Calculated properties

D023 TiAl3 (space group I4/mmm), (001) surface, terminated by 2 Al over Al by r2SCAN → WF 4.18 eV
Fe3 S4 (space group R-3m) by PBEsol+DMFT → long-time d-shell moment in the paramagnet (maximum over sites) 2.821 μB, largest instantaneous d-electron local moment 3.012 μB
VP2O7 (space group P21), (10-1) surface, ending in O (out of 3 O) over O, P2O, 2 O (out of 3 O) and O by r2SCAN+U → sphere-integrated magnetisation of the outermost vanadium atoms 0.80 μB
Al2 Ga1 P3 (space group Cc), electron carriers by HSE06 with spin–orbit coupling → Seebeck coefficient at 300 K and a carrier concentration of 1e+18 cm⁻³ -470 uV/K, Seebeck coefficient at 300 K and a carrier concentration of 1e+19 cm⁻³ -276 uV/K, Seebeck coefficient at 300 K and a carrier concentration of 1e+20 cm⁻³ -108 uV/K, Seebeck coefficient at 300 K and a carrier concentration of 1e+21 cm⁻³ -31 uV/K
CoPt8 (space group I4/mmm) by r2SCAN → density 20.00 g cm⁻³, energy relative to competing phases -7 meV per atom, E_coh 5.65 eV atom⁻¹, electronic DOS g(EF) 1.05 per eV per atom
Cd2 S1 Te3 Zn2 (space group Amm2) by Stillinger-Weber (force field) → Hill shear modulus 23.81 GPa, VRH Young's modulus 62.73 GPa, νH 0.317, polycrystalline longitudinal elastic wave velocity vl 3.991 km/s, speed of sound (shear waves, polycrystal) 2.065 km/s, θD^el 224.9 K
Ag2 Ge1 Hg1 Se3 Te1 (space group Cm), electron carriers by HSE06 with spin–orbit coupling → max. power factor/τ (Seebeck magnitude ≥ 100 μV/K, T = 300 K) 0.88 ×10¹⁰ W/(m K² s), max. power factor/τ (Seebeck magnitude ≥ 100 μV/K, T = 600 K) 3.0 ×10¹⁰ W/(m K² s), max. power factor/τ (Seebeck magnitude ≥ 100 μV/K, T = 900 K) 7.9 ×10¹⁰ W/(m K² s)
Ba1 Cl1 O2 Sb1 (space group Cmcm), calculated at 300 K by r2SCAN → 50% thermal conductivity accumulation frequency 56 1/cm, 90% thermal conductivity accumulation frequency 329 1/cm
yavapaiite-type BaGe(PO4)2 (space group C2/m), (100) surface, terminated by O over O and P, from the bulk band edges by HSE06 → surface IP 10.08 eV
Ti5Re4Ga (space group P4/mmm) by r2SCAN → lightness (L*) 77, a* 0.00, b* value 0.00, chroma (C*ab) 0.00
P21/c Co2Al9(001) on P213 FeSi(100) by r2SCAN+rVV10 → shortest distance across the interface 2.19 Å, interface dipole -0.24 eV
Co1 Fe1 S2 (space group Aem2), calculated at 600 K by r2SCAN+rVV10 → median speed of the phonons responsible for heat conduction along the hardest heat-flow direction 1.3 km/s, median lifetime of heat-carrying phonons along the direction of lowest thermal conductivity 19 ps
Al1 F9 K3 Na2 (space group P-3m1) by r2SCAN → average Bader charge of K 0.90 e, average Bader charge of Na 0.89 e, average Bader charge of Al 2.64 e, average Bader charge of F -0.79 e
ordered Rb0.25Na0.75O2 (space group I4/mmm) by r2SCAN → formation energy from the elements -0.85 eV atom⁻¹
Sr2YSbO6 (space group P21/c), F on O's site, site 4e at 0.19 0.02 0.27 by r2SCAN with HSE06 band edges → E_ZPL (hole capture, initial charge -1) 4.02 eV, reorganization energy for hole capture by the q = -1 defect 1.39 eV, ⟨ħω⟩ (h⁺ capture, initial q = -1) 60 meV, lower bound on the Huang–Rhys factor S for hole capture in charge state -1 23.1, crossing-point barrier for nonradiative multiphonon hole capture by the center in charge state -1 1.23 eV, emission maximum assuming radiative hole capture by a center of charge -1 2.62 eV
Cu2SiS3 (space group Cmc21), at 300 K by r2SCAN → 50% thermal conductivity accumulation frequency 36 1/cm, 90% thermal conductivity accumulation frequency 64 1/cm